Within r2SCAN, antiferrodistortive SrTiO3 is found to have a formation energy of -3.45 eV/atom. Measurements on SrTiO3 (Pm-3m) find a formation enthalpy of -1672.4 kJ/mol (298 K). Within r2SCAN, Pt2Ag3Au2 (C2/m) is found to have a colour CIELAB (L*) of 81, a colour CIELAB (a*) of 1, a colour CIELAB (b*) of 4 and a colour CIELAB (C*) of 5. Within r2SCAN, BaAu2Al (Pnma) is found to have a width of hyperbolic range of 0.00 eV and a mean interband ε2 from 800 to 2500 nm of 37. the P21/c BaO2H2(10-1)/P-3m1 CaMg2Sb2(0001) interface was studied in r²SCAN+rVV10 with HSE06 band edges, where its valence offset (film less substrate) equals -4.51 eV and its conduction offset (film less substrate) equals 0.795 eV. Within r2SCAN, MnFeCo2 (P4/mmm) is found to have a formation energy of -0.20 eV/atom. Ca2FeAl2Si4BO16 (P-1) was studied in r²SCAN+U, where its elastic constant (C45) equals 4.0 GPa, its elastic constant (C46) equals 9.2 GPa and its elastic constant (C56) equals 6.0 GPa. Li2C2O2N8·4H2O (P-1) was studied in r²SCAN+rVV10, where its field gradient Vzz (Li) equals 0.059 ×10²¹ V/m², its field gradient's asymmetry (Li) equals 0.66, its quadrupole coupling size (Li) equals 0.057 MHz, its highest NQR line (Li) equals 0.030 MHz, its field gradient Vzz (C) equals 1.38 ×10²¹ V/m² and its field gradient's asymmetry (C) equals 0.47. Within r2SCAN, TiGaAl2 (I4/mmm) is found to have an interband ε2 (0.5 eV) of 22, an interband ε2 (0.75 eV) of 14, an interband ε2 (1 eV) of 11, an interband ε2 (1.25 eV) of 12, an interband ε2 (1.5 eV) of 19 and an interband ε2 (2 eV) of 21. K2NiF4-type Sr2RuO4 was studied in r2SCAN, where its formation energy equals -2.36 eV/atom. Ta2Li (P21/m) (at 15 GPa) was studied in r2SCAN, where its volume equals 15.4 Å³/atom. Within r²SCAN+rVV10, R-3m Y2C(10-14) grown on Fm-3m CaS(100) is found to have a shortest distance across of 2.81 Å and an interface dipole of 0.783 eV. Within r²SCAN+U, YCr(BO3)2 (R-3) is found to have a magnetic moment of 0.30 μB/atom.